Computed values

| crystal | space group | method | isochoric specific heat at 298 K [J/(g K)] |
|---|---|---|---|
| BaAu$_{2}$GeSe$_{3}$S | #1 | r2SCAN+rVV10 | 0.217 |
| double perovskite NiMnSc$_{2}$O$_{6}$ | - | r2SCAN+U | 0.620 |
| YAuO3 | P21/m | DFT (r2SCAN) | 0.292 |
| Mg$_{4}$CdS$_{5}$ (magnesium cadmium sulfide) | #119 | DFT (r2SCAN) | 0.597 |
| Cu$_{3}$VO$_{6}$ (copper vanadium oxide) | #36 | DFT (r2SCAN) | 0.554 |
| Sr(OH)Br | C2/m | DFT (r2SCAN) | 0.429 |
| BaCaSc$_{2}$F$_{10}$ (barium calcium scandium fluoride) | #139 | DFT (r2SCAN) | 0.649 |
| Al$_{2}$CTe | #122 | DFT (r2SCAN) | 0.406 |